First-principles data

Crystal; Symmetry; Case; Functional; Remark; Result
tetragonal Ba3S5Ti; I4/mcm, no. 140; S interstitial (S_i), under the most favorable growth conditions for the defect; r2SCAN+rVV10 with HSE06 band edges; -; formation energy with the Fermi level at midgap 0.79 eV
Cd5SeS4; R3m; Se on Cd's site, site 3a at 0 0 0.8; r2SCAN+rVV10 with HSE06 band edges; further charges may be stable; "zero-phonon line energy E_ZPL for capture of an electron by the defect with charge +1 1.37 eV; Franck-Condon shift dFC for capture of an electron by a center of charge +1 0.60 eV; avg. phonon energy (e⁻ capture at q = +1) 24 meV; Huang–Rhys factor (lower bound) for electron capture in the +1 charge state 25.1; classical ΔEb for nonradiative electron capture at charge +1 0.25 eV; emission peak energy for radiative electron capture in charge state +1 0.77 eV"
tetragonal lead titanium oxide; P4mm, no. 99; substitutional Sb impurity at the Pb site (SbPb), 1 out of 8; LDA; doubtful; "total magnetization of the cell 0.072 μ_B; maximum local spin moment 0.010 μ_B"
hexagonal CoRu3; P6_3/mmc, no. 194; -; r2SCAN + SOC; -; "m_orb(Co) for M ∥ c 0.056 μ_B; m_orb(Co) for M ∥ [210] 0.048 μ_B"
cubic CrGaIrTi; F-43m, no. 216; -; r²SCAN; -; absolute local spin moment on Ti including SOC 0.19 μ_B
Ta4GeC2; Cmcm; -; r²SCAN; -; compression modulus 256 GPa
BaCaAs; I4/mmm; -; r2SCAN+rVV10; -; electron count per formula unit in the interstitial region 0.32
monoclinic CeCoO8P2; C2/m, no. 12; -; r2SCAN+U; -; "energy above hull (E_hull) 52 meV atom⁻¹; density 4.33 g cm⁻³"
monoclinic AsNaS2; P2_1/c, no. 14; -; r²SCAN; -; electron effective mass m* 0.62 mₑ
Sr3Zn7Al2; R-3m; -; r²SCAN; -; "shear modulus G 25.5 GPa; Young's modulus 65.8 GPa; lateral contraction ratio ν 0.29; density 5.23 g cm⁻³; bulk modulus of elasticity 51.7 GPa; universal elastic anisotropy (AU) 0.24"
trigonal HfRu3Sc2; P-3m1, no. 164; substitutional Cu impurity at the Ru site (CuRu) (next to 1 Hf and 7 Sc), 1 out of 18; PET-OMat-S (machine-learned potential); -; energy of substitution 0.21 eV
InAl5As6; R3; neutral In-on-Al antisite (site 3 of 3), 24-atom cell; MS0; -; "calculated width of the largest electronic gap close to EF 1.813 eV; calculated energy gap between occupied and unoccupied states 1.813 eV"
rhombohedral Cu2Pt3; R-3m, no. 166; -; r²SCAN; -; "average Bader volume per Pt atom 16.1 Å^3; average Bader volume per Cu atom 10.8 Å^3"
monoclinic Na2Te4TiU; P2/m, no. 10; -; r2SCAN+rVV10; -; magnetic moment 0.50 μB per atom
monoclinic GeLa2S5; P2_1/c, no. 14; -; r2SCAN+rVV10; -; compression modulus 60 GPa
orthorhombic B2MnV2; Immm, no. 71; -; r²SCAN; -; ρ × λ (worst axis) 15.4 ×10⁻¹⁶ Ω m²
SexFe1−xO2 (x = 0.875); P4_2/mbc, no. 135; substitutionally disordered alloy; r2SCAN+rVV10; The cell didn't keep the structure that is given, since its atoms moved up to 1.5 Å from their sites and it was strained by 6%, so its values are those of a distorted form; "enthalpy of mixing 55.1 meV atom⁻¹; regular solution parameter Ω 1.511 eV per shared site; net spin magnetization 0.17 μB per atom; density 4.16 g cm⁻³; volume expansion relative to Vegard's rule 3.4 %"
wurtz-kesterite Li2S4SnZn; -; holes; HSE06 + SOC; -; "S (900 K, doping 1e+18 cm⁻³) 741 uV/K; S (900 K, doping 1e+19 cm⁻³) 543 uV/K; S (900 K, doping 1e+20 cm⁻³) 347 uV/K; S (900 K, doping 1e+21 cm⁻³) 164 uV/K"
CoCuSn2; P-3m1; -; HSE06; -; calculated bandgap 0.00 eV
rhombohedral CaSe3TeZn3; R3m, no. 160; -; r²SCAN; -; directionally averaged hole effective mass (harmonic mean) 0.317 mₑ
orthorhombic SnSr2; Pnma, no. 62; -; r2SCAN + SOC; The undoped crystal's own electrons and holes change the coefficient by 10 μV/K or more up to 10¹⁸ per cm³ at 600 K and up to 10¹⁹ at 900 K, and the second set's often at heavier doping and lower temperature too. Those values, of which some even have their sign reversed, hang on the gap, and on giving electrons and holes the same relaxation time. r2SCAN usually makes a gap too narrow. HSE06 gives these bands a gap of 0.57 eV; "ratio of electrical conductivity to relaxation time at 300 K without doping 0.00011 ×10¹⁸ per Ω m s; ratio of electrical conductivity to relaxation time at 600 K without doping 0.036 ×10¹⁸ per Ω m s; ratio of electrical conductivity to relaxation time at 900 K without doping 0.34 ×10¹⁸ per Ω m s"
monoclinic BO3Pu; P2_1/m, no. 11; -; r²SCAN; -; "electron effective mass along b 3.3 mₑ; c-axis electron effective mass 3.9 mₑ; electron effective mass m* parallel to the reciprocal axis a* 30 mₑ"
Ti3V2Mo3C8; P63/mmc; -; r²SCAN; -; volume 9.8 Å3/atom
monoclinic C3PbSi3Sn; Pm, no. 6; with the lattice vectors of GeSi3C3Sn; HLE17; -; electronic DOS in a window of about ±0.2 eV centered on the Fermi energy 0.181 states/eV per atom
Zr2SnO5; P21/c; -; r²SCAN; -; volume 13.4 Å3/atom
rhombohedral Au2Ga2Mg2Sr; R-3m, no. 166; -; r²SCAN; -; compression modulus 62 GPa
monoclinic CaO3Rh; P2_1/m, no. 11; -; r²SCAN; -; "shear modulus G 76.0 GPa; Young's modulus 197 GPa; lateral contraction ratio ν 0.29; density 5.69 g cm⁻³; bulk modulus of elasticity 156 GPa; universal elastic anisotropy (AU) 0.59"
orthorhombic CsCuLa2Se4; Cmcm, no. 63; -; r2SCAN+rVV10; without LO-TO splitting; highest optical phonon frequency at Γ 204 1/cm
tetragonal CoFeV6; P4/mmm, no. 123; -; r²SCAN; metallic, and in good metals electrons carry most of the heat; "bulk/shear modulus ratio 2.08; longitudinal sound velocity 6.14 km s⁻¹; transverse speed of sound 3.32 km s⁻¹; mean sound velocity vm 3.71 km s⁻¹; Debye temp. 477 K; κ_min 1.3 W m-1 K-1"
orthorhombic Al2KP3Zn; Ama2, no. 40; -; r²SCAN; -; ΔEf -0.61 eV/atom
alpha-zirconium nitride iodide; Pmmn, no. 59; -; r2SCAN+rVV10; -; "bulk/shear modulus ratio 1.48; longitudinal sound velocity 3.87 km s⁻¹; transverse speed of sound 2.31 km s⁻¹; mean sound velocity vm 2.55 km s⁻¹; Debye temp. 263 K; κ_min 0.56 W m-1 K-1"
orthorhombic AuTa2(010) surface; Fmmm, no. 69; 10.6 Å slab; r²SCAN; -; E_surf 2.27 J m⁻²